Calculated properties

CsRb3Cl4 (Pm-3m)
functional: r2SCAN+rVV10
unit cell volume: 295.7 Å³
number of formula units Z: 1

cubic Sr₄Bi₃ (I-43d)
functional: PET-OMAD-S (machine-learned potential)
unit cell volume: 1009 Å³
number of atoms in the cell: 28
volume per atom: 36.04 Å³

monoclinic Ca₂LaInCu₂Se₆ (Pm)
functional: hybrid DFT (HSE06)
unit cell volume (Z = 1): 296.3 Å³

orthorhombic CsAgNpS₃ (Cmcm)
functional: r2SCAN+rVV10
unit cell volume (24 atoms): 649.0 Å³
volume per atom: 27.04 Å³

orthorhombic Ca₃Ag₂Al (Cmmm)
functional: PET-MAD-S 1.6 (machine-learned potential)
unit cell volume (12 atoms): 302.6 Å³

SrCa2As2P (Amm2)
functional: DFT (r2SCAN)
unit cell volume (Z = 4): 652.2 Å³
volume per atom: 27.18 Å³

cubic Sc₆Ti₇Ni₁₆ (Fm-3m)
functional: DFT (r2SCAN)
unit cell volume (Z = 4): 1641 Å³

tetragonal La₄AgAl (P4/mmm)
functional: DFT (r2SCAN)
unit cell volume: 181.2 Å³
number of atoms in the cell: 6

tetragonal TiCo₂Ta (P4/mmm)
functional: SevenNet-0 (machine-learned potential)
remark: doubtful: it relaxed to a cell whose proportions differ from the given one's by over 8%
unit cell volume (4 atoms): 55.59 Å³
volume per atom: 13.90 Å³

cubic NaAlSi (F-43m)
functional: PBEsol+D3(BJ)
unit cell volume (12 atoms): 234.5 Å³
volume per atom: 19.54 Å³

hexagonal ZrPdAl (P-62c)
functional: DFT (r2SCAN)
unit cell volume (Z = 6): 318.2 Å³

monoclinic Be₂Cl₃I (Cm)
functional: PET-MAD-S 1.6+D3(BJ) (machine-learned potential)
unit cell volume: 310.2 Å³
number of formula units Z: 2

Na4Al4As3P (P1)
functional: DFT (r2SCAN)
unit cell volume: 274.3 Å³
number of atoms in the cell: 12

hexagonal SrCo₂Al₃ (P6/mmm)
functional: hybrid DFT (HSE06)
unit cell volume: 100.2 Å³
number of formula units Z: 1

NaCl-type HoBi
functional: r2SCAN+rVV10
unit cell volume: 243.8 Å³
number of formula units Z: 4

monoclinic Rb₃ReO₅ (P2₁/c)
functional: r2SCAN0
unit cell volume (36 atoms): 743.4 Å³